## β-silicon nitride, H_i-H_i pair
HSE results
remark: shallow levels aren't counted
highest stable charge: 2 e
lowest stable charge: -2 e

## 4H-silicon carbide, Be_Si-Ge_Si pair
HSE results
remark: shallow levels aren't counted
highest stable charge: 0 e
lowest stable charge: -2 e

## α-alumina (R-3c, no. 167), Hf_Al-V_O pair
HSE results
remark: shallow levels aren't counted
highest stable charge: 3 e
lowest stable charge: -3 e

## GaAs (gallium arsenide), In_Ga-Si_As pair
HSE results
remark: In_Ga–Si_As(0) may not be converged; shallow levels aren't counted
highest stable charge: 0 e

## 2H-MoS2 (P63/mmc), C on S's site next to Ti on Mo's site
HSE results
remark: shallow levels aren't counted
highest stable charge: 0 e
lowest stable charge: -2 e

## monoclinic gallium oxide, C_O-Sn_Ga pair
HSE results
remark: C_O–Sn_Ga(+5) may not be converged; shallow levels aren't counted
highest stable charge: 5 e

## diamond (carbon), B_C-H_i pair
HSE results
remark: shallow levels aren't counted
highest stable charge: 0 e
lowest stable charge: -2 e

## cubic Sc2O3 (Ia-3), Al on Sc's site next to Mg on Sc's site
HSE results
remark: the host may rearrange around Al_Sc–Mg_Sc(+2); shallow levels aren't counted
highest stable charge: 2 e

## InGaZnO4 (IGZO) (P2/m, no. 10), Li_Zn-V_Zn pair, chemically ordered alloy
HSE results
remark: the host may rearrange around Li_Zn–v_Zn(0); shallow levels aren't counted
highest stable charge: 0 e

## wurtzite GaN (P63mc), Be on Ga's site next to Mg on Ga's site
HSE results
remark: the host may rearrange around Be_Ga–Mg_Ga(+1); shallow levels aren't counted
highest stable charge: 1 e

## zinc-blende CdTe (F-43m), Na on Cd's site next to a vacancy of Cd
HSE results
remark: shallow levels aren't counted
highest stable charge: 0 e
lowest stable charge: -3 e